ZnSiN$_{2}$ (R3m)
functional: DFT (PBEsol)
electron effective mass: 0.23 electron masses

TiGeSi$_{2}$N$_{4}$O$_{2}$ (P1)
functional: DFT (PBE)
electron effective mass: 1.99 electron masses

CaC2-type BaO$_{2}$
functional: DFT (LDA)
electron effective mass: 0.54 electron masses

Mg$_{4}$CaSrSb$_{4}$ (C2/m)
functional: AM05
remark: doubtful
electron effective mass: 0.27 electron masses

tetragonal SiS$_{2}$ (I-42d)
functional: DFT (PBEsol)
electron effective mass: 0.49 electron masses

InScSi$_{2}$O$_{7}$ (C2), under biaxial strain of +2% in the (010) plane
functional: DFT (PBE)
electron effective mass: 0.52 electron masses

Al$_{3}$AsSb$_{2}$ (P3m1)
functional: LAK
electron effective mass: 0.14 electron masses

ZnBeS$_{2}$ (P-4m2), uniaxial [100] strain of -2.4%
functional: DFT (PBEsol)
electron effective mass: 0.40 electron masses

YRbS$_{2}$ (R-3m)
functional: DFT (PBE)
electron effective mass: 0.54 electron masses

InBPSb (R3m), -1.5% biaxial strain in the (0001) plane
functional: vdW-DF-C09
electron effective mass: 0.31 electron masses

RbO (P63/mmc)
functional: DFT (PBE)
electron effective mass: 1.17 electron masses

Na3As-type Na$_{3}$Sb
functional: BLYP+D3(BJ)
electron effective mass: 0.10 electron masses

YScO$_{3}$ (R3c), uniaxial [0001] strain of -1.5%
functional: DFT (r2SCAN)
electron effective mass: 1.11 electron masses

AgGaSeTe (Cc), -2.4% biaxial strain in the (001) plane
functional: DFT (PBE)
electron effective mass: 0.05 electron masses

B$_{2}$AsSb (R3m), at 4 GPa
functional: DFT (PBE)
electron effective mass: 0.30 electron masses

VCu$_{3}$Te$_{3}$Se (R3m)
functional: DFT (r2SCAN)
electron effective mass: 2.22 electron masses

InGaAl2N4 (Pm)
functional: DFT (r2SCAN)
electron effective mass: 0.24 electron masses

Y$_{2}$O$_{3}$ (P-3m1), constrained to the La$_{2}$O$_{3}$ lattice
functional: DFT (PBEsol)
electron effective mass: 0.37 electron masses

sphalerite-type CdTe
functional: MS2
electron effective mass: 0.08 electron masses
experimental value: electron mass = 0.1 m_e (298 K)

cubic BAs (F-43m), under biaxial strain of +3% in the (001) plane
functional: PBE+D4
electron effective mass: 0.30 electron masses

hexagonal La$_{2}$O$_{2}$S (P-3m1), under biaxial strain of +2.4% in the (0001) plane
functional: DFT (r2SCAN)
electron effective mass: 0.99 electron masses

GaAlAg$_{2}$Te$_{4}$ (I-4)
functional: r2SCAN+rVV10
electron effective mass: 0.11 electron masses

Na6AsPSe8 (P-4)
functional: DFT (PBEsol)
electron effective mass: 0.44 electron masses

wurtzite ZnO, under biaxial strain of +2% in the (0001) plane
functional: AM05
electron effective mass: 0.14 electron masses
experimental value: unstrained ZnO (wurtzite, P63mc): electron mass = 0.27 m_e